Computed values

Compound	Symmetry	Functional	Result
Ba$_{2}$ZrH$_{8}$	Pnma, no. 62	r²SCAN+SOC	VB spin splitting 0.00 meV; coefficient α of the SOC-induced valence-band spin splitting 0.00 eV Å; spin splitting Δ$_{CB}$ 0.00 meV; conduction-band spin-splitting coefficient α 0.00 eV Å
PbZnVO4(OH)	Pnma	r²SCAN+SOC	VB spin splitting 0.00 meV; coefficient α of the SOC-induced valence-band spin splitting 0.00 eV Å; spin splitting Δ$_{CB}$ 0.00 meV; conduction-band spin-splitting coefficient α 0.00 eV Å
Na$_{2}$CaZrSe$_{4}$	P2/m, no. 10	r²SCAN+SOC	VB spin splitting 0.00 meV; coefficient α of the SOC-induced valence-band spin splitting 0.00 eV Å; spin splitting Δ$_{CB}$ 0.00 meV; conduction-band spin-splitting coefficient α 0.00 eV Å
ScNbIr2Sb2	Pmn21	r²SCAN+SOC	VB spin splitting 0.00 meV; spin splitting Δ$_{CB}$ 32 meV
C$_{15}$H$_{10}$N$_{4}$	P$\bar{1}$, no. 2	r²SCAN+SOC	VB spin splitting 0.00 meV; coefficient α of the SOC-induced valence-band spin splitting 0.00 eV Å; spin splitting Δ$_{CB}$ 0.00 meV; conduction-band spin-splitting coefficient α 0.00 eV Å
C$_{9}$H$_{18}$ClN	P2$_{1}$, no. 4	r²SCAN+SOC	VB spin splitting 8 meV; coefficient α of the SOC-induced valence-band spin splitting 0.05 eV Å; spin splitting Δ$_{CB}$ 0.00 meV
orthorhombic lanthanum indium oxide	-	r²SCAN+SOC	VB spin splitting 0.00 meV; coefficient α of the SOC-induced valence-band spin splitting 0.00 eV Å; spin splitting Δ$_{CB}$ 0.00 meV; conduction-band spin-splitting coefficient α 0.00 eV Å
CaCdSnO$_{4}$	Imma, no. 74	r²SCAN+SOC	VB spin splitting 0.00 meV; coefficient α of the SOC-induced valence-band spin splitting 0.00 eV Å; spin splitting Δ$_{CB}$ 0.00 meV; conduction-band spin-splitting coefficient α 0.00 eV Å
Cs2BaCeF8	I-4m2	r²SCAN+SOC	VB spin splitting 17 meV; spin splitting Δ$_{CB}$ 2 meV
TlLa(SeO$_{3}$)$_{2}$	C2/c, no. 15	r²SCAN+SOC	VB spin splitting 0.00 meV; coefficient α of the SOC-induced valence-band spin splitting 0.00 eV Å; spin splitting Δ$_{CB}$ 0.00 meV; conduction-band spin-splitting coefficient α 0.00 eV Å
Ge2SiS6	Ibam	r²SCAN+SOC	VB spin splitting 0.00 meV; coefficient α of the SOC-induced valence-band spin splitting 0.00 eV Å; spin splitting Δ$_{CB}$ 0.00 meV; conduction-band spin-splitting coefficient α 0.00 eV Å
PbS$_{3}$	P2$_{1}$/m, no. 11	r²SCAN+SOC	VB spin splitting 0.00 meV; coefficient α of the SOC-induced valence-band spin splitting 0.00 eV Å; spin splitting Δ$_{CB}$ 0.00 meV; conduction-band spin-splitting coefficient α 0.00 eV Å
Bi5TiNbWO15	C2	r²SCAN+SOC	VB spin splitting 4 meV; spin splitting Δ$_{CB}$ 170 meV; conduction-band spin-splitting coefficient α 0.66 eV Å
Li$_{2}$ZnAt$_{4}$	I$\bar{4}$2m, no. 121	r²SCAN+SOC	VB spin splitting 3 meV; coefficient α of the SOC-induced valence-band spin splitting 0.13 eV Å; spin splitting Δ$_{CB}$ 6 meV; conduction-band spin-splitting coefficient α 0.32 eV Å
Ba$_{2}$InAsTe$_{5}$	Cmc2$_{1}$, no. 36	r²SCAN+SOC	VB spin splitting 130 meV; spin splitting Δ$_{CB}$ 12 meV; conduction-band spin-splitting coefficient α 0.60 eV Å
Cs2TiBr2F4	I4/mmm	r²SCAN+SOC	VB spin splitting 0.00 meV; coefficient α of the SOC-induced valence-band spin splitting 0.00 eV Å; spin splitting Δ$_{CB}$ 0.00 meV; conduction-band spin-splitting coefficient α 0.00 eV Å
CaLaB$_{5}$O$_{10}$	P2$_{1}$/c, no. 14	r²SCAN+SOC	VB spin splitting 0.00 meV; coefficient α of the SOC-induced valence-band spin splitting 0.00 eV Å; spin splitting Δ$_{CB}$ 0.00 meV; conduction-band spin-splitting coefficient α 0.00 eV Å
KVO$_{2}$(SO$_{4}$)·H$_{2}$O	P2$_{1}$2$_{1}$2$_{1}$, no. 19	r²SCAN+SOC	VB spin splitting 0.00 meV; spin splitting Δ$_{CB}$ 0.00 meV
Ca$_{3}$GaP$_{3}$	Cmce, no. 64	r²SCAN+SOC	VB spin splitting 0.00 meV; coefficient α of the SOC-induced valence-band spin splitting 0.00 eV Å; spin splitting Δ$_{CB}$ 0.00 meV; conduction-band spin-splitting coefficient α 0.00 eV Å
Pb$_{2}$MgTeO$_{8}$	Cmmm, no. 65	r²SCAN+SOC	VB spin splitting 0.00 meV; coefficient α of the SOC-induced valence-band spin splitting 0.00 eV Å; spin splitting Δ$_{CB}$ 0.00 meV; conduction-band spin-splitting coefficient α 0.00 eV Å